compound; space group; case; method; remark; result
orthorhombic C4NiZr6; Cmcm, orthorhombic; -; r²SCAN; -; "plasma frequency 2.74 eV; rms Fermi velocity 3.80 ×10⁵ m/s; resistivity times mean free path 26.7 ×10⁻¹⁶ Ω m²; lowest plasma frequency 1.70 eV; highest plasma frequency 3.56 eV; resistivity times mean free path along best axis 16.0 ×10⁻¹⁶ Ω m²"
monoclinic Ba2Ni3O8; C2/m, monoclinic; mobile holes (h⁺); r2SCAN+U + SOC; The undoped crystal's own electrons and holes change the coefficient by 10 μV/K or more up to 10¹⁸ per cm³ at 600 K and up to 10¹⁹ at 900 K, and the second set's often at heavier doping and lower temperature too. Those values hang on the gap, and on giving electrons and holes the same relaxation time. HSE06 gives these bands a gap of 2.23 eV; "Seebeck coefficient at 900 K (doping 1e+18 per cm³) 28 μV/K; Seebeck coefficient at 900 K (doping 1e+19 per cm³) 392 μV/K; Seebeck coefficient at 900 K (doping 1e+20 per cm³) 399 μV/K; Seebeck coefficient at 900 K (doping 1e+21 per cm³) 204 μV/K"
cubic lithium hexahydridoplatinate(IV); Fm-3m, cubic; -; r²SCAN; -; "energy to give off H2 0.40 eV per molecule; mass that the first step gives off as H2 0.94 %"
Pb2Bi2S5; -; sheet; r2SCAN+rVV10; -; computed smallest direct gap 1.196 eV
monoclinic BrHK2O; P21/m, monoclinic; Br_O center; r2SCAN with HSE06 band edges; -; "zero phonon line (hole capture at charge 0) 3.34 eV; relaxation energy (hole capture at charge 0) 3.16 eV"
triclinic Cu2HPS4; P1, triclinic; -; TASK; doubtful; hole mass (harmonic mean over directions) 0.829 m_e
orthorhombic AsBa2Rh; Amm2, orthorhombic; -; r2SCAN+rVV10; -; "interband ε2 (0.5 eV) 8.4; interband ε2 (0.75 eV) 5.7; interband ε2 (1 eV) 4.8; interband ε2 (1.25 eV) 8.7; interband ε2 (1.5 eV) 17; interband ε2 (2 eV) 15"
tetragonal Cu4P3Y; P4/nmm, tetragonal; -; r²SCAN; -; "shear modulus 47.0 GPa; Young's modulus 125 GPa; Poisson ratio 0.33; density 6.20 g/cm³; hydrostatic bulk modulus 121 GPa; universal anisotropy index 1.4"
rhombohedral CrI12Zr6; R-3, rhombohedral; -; r2SCAN+rVV10 shifted to the HSE06 gap; -; "computed onset above band gap 0.18 eV; onset of direct absorption at 10 per μm 2.66 eV; direct absorption at 589 nm 0.12 per μm; efficiency of an ideal solar cell 0.5 μm thick by direct absorption 16.6 %"
Lu2WRu6Sn3; Immm; (132) surface; r²SCAN; -; work function 4.20 eV
monoclinic C6HfSi4Zr; Cm, monoclinic; -; PET-OMat-S (machine-learned potential); -; volume 12.2 Å³/atom
hexagonal BeKP; P-6m2, hexagonal; -; GGA-PBEsol; doubtful; hole mass (harmonic mean over directions) 0.450 m_e